Simulation summary

tetragonal Pt9PdTi2 [P4/mmm] was studied in DFT-r2SCAN, where its mean Bader basin volume (Ti) equals 8.7 Å³, its mean Bader basin volume (Pd) equals 14.0 Å³ and its mean Bader basin volume (Pt) equals 16.6 Å³.
Sr2PtAl [R3m] was studied in r²SCAN+rVV10, where its mean Bader basin volume (Sr) equals 36.8 Å³, its mean Bader basin volume (Pt) equals 44.5 Å³ and its mean Bader basin volume (Al) equals 16.1 Å³.
Within DFT-r2SCAN, monoclinic Al2MoTi2 [C2/m] is found to have a mean Bader basin volume (Ti) of 11.9 Å³, a mean Bader basin volume (Mo) of 22.9 Å³ and a mean Bader basin volume (Al) of 16.4 Å³.
rhombohedral TlNaI2 [R-3m] was studied in r²SCAN+rVV10, where its mean Bader basin volume (Na) equals 10.4 Å³, its mean Bader basin volume (Tl) equals 33.4 Å³ and its mean Bader basin volume (I) equals 52.7 Å³.